{"formula": "LaYIrGa", "sg": "Amm2", "xc": "r²SCAN", "states at the Fermi level [per eV per atom]": 0.75}
{"formula": "fcc Cu(111) on a trigonal Ho2O2Se(0001) substrate", "xc": "r2SCAN+rVV10", "remark": "this method failed a lab check: work of separation", "work of separation [J/m²]": 1.06}
{"formula": "K3Ag2F7", "sg": "Ccce", "case": "neutral F vacancy (site 2 of 3), 24-atom cell", "xc": "PBEsol", "largest shift of a host atom [Å]": 0.307}
{"formula": "Au4Al3", "sg": "I4/mmm", "case": "+3.6% shear strain between [110] and [001]", "xc": "EAM (force field)", "remark": "doubtful: it relaxed to a cell whose proportions differ from the given one's by over 8%; without LO-TO splitting", "highest zone-center phonon frequency [cm-1]": 225}
{"formula": "MnTiSnO6", "sg": "P4_2nm", "xc": "r2SCAN+U", "elastic constant (C11) [GPa]": 288, "elastic constant (C12) [GPa]": 197, "elastic constant (C13) [GPa]": 156, "elastic constant (C33) [GPa]": 461, "elastic constant (C44) [GPa]": 121, "elastic constant (C66) [GPa]": 223}
{"formula": "SrGeAs2", "sg": "I-42d", "xc": "r2SCAN+rVV10", "gap slope with pressure [meV/GPa]": -70.2, "computed gap slope with log volume [eV]": 2.88, "computed least direct gap slope with log volume [eV]": 0.00, "hydrostatic bulk modulus [GPa]": 41.0}
{"formula": "SnVS3", "sg": "Pnma", "xc": "r2SCAN+rVV10", "electrons per atom (filled shells, Sn 5s)": 1.7, "band centre from the Fermi level (filled shells, Sn 5s) [eV]": -5.64, "electrons per atom (filled shells, Sn 5p)": 1.8, "electrons per atom (filled shells, V 3d)": 3.7, "band centre from the Fermi level (filled shells, V 3d) [eV]": -2.16, "electrons per atom (filled shells, S 3p)": 4.6}
{"formula": "Pd5Al6", "sg": "C2/m", "xc": "optB86b-vdW", "remark": "doubtful: it includes the strain energy of another functional's geometry", "formation energy [eV/atom]": -0.80}
{"formula": "BaHgBr4", "sg": "I4_1/a", "xc": "r2SCAN+rVV10", "energy above hull [meV/atom]": 34, "cohesive energy [eV/atom]": 3.00, "density [g/cm³]": 5.28, "formation energy with spin-orbit coupling [eV/atom]": -1.512}
{"formula": "NaCuTiSe3", "sg": "P2_1/m", "xc": "r²SCAN", "hole mass (along b) [m_e]": 0.33, "hole mass (at 2° from [101]) [m_e]": 1.6, "hole mass (at 10° from [10−1]) [m_e]": 32}
{"formula": "KMgCl3", "sg": "P4/mbm", "case": "p-type carriers", "xc": "HSE06 with spin–orbit coupling", "highest power factor over relaxation time (300 K) [×10¹⁰ W/(m K² s)]": 17, "highest power factor over relaxation time (600 K) [×10¹⁰ W/(m K² s)]": 36, "highest power factor over relaxation time (900 K) [×10¹⁰ W/(m K² s)]": 48}
{"formula": "ScNbAl2", "sg": "P4/mmm", "xc": "r²SCAN", "formation energy [eV/atom]": -0.34}